First-principles data

[r2SCAN] Zr2PdSb (P21/m): volume of the conventional unit cell = 169.5 Å³, number of atoms in the cell = 8, volume per atom = 21.19 Å³